Calculations on Ba₂Mg₄GeSi₃ in P-4m2 with r2SCAN yield a conventional cell volume of 243.7 Å³ and a number of formula units Z of 1. Calculations on BaPdSn₃ in I4mm with r2SCAN yield a conventional cell volume of 273.1 Å³ and a number of formula units Z of 2. With r2SCAN, we obtain for CoPt7 in Fm-3m a conventional cell volume (Z = 4) of 477.7 Å³. Calculations on La₂AsN in P4/mmm with BLYP yield a conventional cell volume (4 atoms) of 103.6 Å³ and a volume per atom of 25.90 Å³. Calculations on C₆Br₆ in P2₁/c with HSE06+D3 yield a conventional cell volume of 554.1 Å³ and a number of formula units Z of 2. With r2SCAN, we obtain for TiV₃Ru₄ in P4/mmm a conventional cell volume (Z = 1) of 109.0 Å³ and a volume per atom of 13.63 Å³. With r2SCAN, we obtain for K₃HS₂O₈ in C2/c a conventional cell volume of 787.4 Å³ and a number of atoms in the cell of 56. Calculations on FeB-type TiSi with SevenNet-0 (machine-learned potential) yield a conventional cell volume (8 atoms) of 119.6 Å³ and a volume per atom of 14.95 Å³. With r2SCAN, we obtain for La₂Co₃Si₅ in Ibam a conventional cell volume (Z = 4) of 645.6 Å³. With r2SCAN, we obtain for CmHfTaO₆ in P-1 a conventional cell volume of 229.5 Å³ and a number of atoms in the cell of 18. With MACE-MPA-0 (machine-learned potential), we obtain for Zn₂Hg₂Se₃Te in Pm a conventional cell volume (8 atoms) of 229.3 Å³. With BEEF-vdW, we obtain for Fe2P-type Pt2Ge in P-62m a conventional cell volume of 144.5 Å³ and a number of formula units Z of 3. With PET-OMAD-S (machine-learned potential), we obtain for scheelite-type NaBiW₂O₈ in I-4 a conventional cell volume of 315.8 Å³ and a number of atoms in the cell of 24. With AM05, we obtain for Zn₂Sn₂Se₃Te in Cm a conventional cell volume (16 atoms) of 428.0 Å³ and a volume per atom of 26.75 Å³. With MACE-MPA-0 (machine-learned potential), we obtain for InAl₃Sb₃As in P3m1 a conventional cell volume (8 atoms) of 236.9 Å³. Calculations on LiZrRhGe in F-43m with MS2 yield a conventional cell volume of 239.0 Å³ and a number of formula units Z of 4.